Simulation summary

At the DD-RSH-CAM level, a native Pr interstitial (Pr_i) in PrOBr (space group #129) (remark: 4f levels left out) shows a (0/−) CTL above the VBM of 5.33 eV and a (0/−) CTL below the CBM of 1.09 eV.